Calculated properties

Calculations on YCu2In (space group Pmma, no. 51) with r2SCAN yield an imaginary part of the interband dielectric function at 0.5 eV of 80, an imaginary part of the interband dielectric function at 0.75 eV of 61, an imaginary part of the interband dielectric function at 1 eV of 29, an imaginary part of the interband dielectric function at 1.25 eV of 22, an imaginary part of the interband dielectric function at 1.5 eV of 20 and an imaginary part of the interband dielectric function at 2 eV of 17.
With r2SCAN, we obtain for Ti5Mn4In (space group P4/mmm, no. 123) an imaginary part of the interband dielectric function at 0.5 eV of 52, an imaginary part of the interband dielectric function at 0.75 eV of 41, an imaginary part of the interband dielectric function at 1 eV of 38, an imaginary part of the interband dielectric function at 1.25 eV of 30, an imaginary part of the interband dielectric function at 1.5 eV of 24 and an imaginary part of the interband dielectric function at 2 eV of 25.
With r2SCAN, we obtain for MgNi3Si2 (space group P63/mmc, no. 194) an imaginary part of the interband dielectric function at 3 eV of 11 and an imaginary part of the interband dielectric function at 5 eV of 7.7.
Calculations on In5GaSn (space group Imma, no. 74) with r2SCAN yield an imaginary part of the interband dielectric function at 0.5 eV of 303, an imaginary part of the interband dielectric function at 0.75 eV of 146, an imaginary part of the interband dielectric function at 1 eV of 80, an imaginary part of the interband dielectric function at 1.25 eV of 52, an imaginary part of the interband dielectric function at 1.5 eV of 34 and an imaginary part of the interband dielectric function at 2 eV of 17.